compound; space group; theory; result
BaPbLaF7; Imm2; r2SCAN; heat of formation -3.79 eV atom⁻¹
CrGeNaS4; Pm, no. 6; r2SCAN; "ρ 3.18 g cm⁻³; decomposition energy (negative if stable) 31 meV per atom; cohesion energy 3.76 eV atom⁻¹"
BCePt2; P6222, no. 180; PBE; heat of formation -0.86 eV atom⁻¹
double perovskite Ca2CrO6Os; -; r²SCAN+U; computed minimum direct band gap 1.53 eV